Calculated properties

compound & symmetry & functional & calculated energy gap [eV] \\
\hline
NaCaPuF$_6$ & P3 & r2SCAN & 0.9 \\
In3GaTe4 & Pmmm & r2SCAN & 0.0 \\
D023 MnPd$_3$ & - & r2SCAN & 0.0 \\
PbWO$_4$I & C2/m & HSE06 & 2.1 \\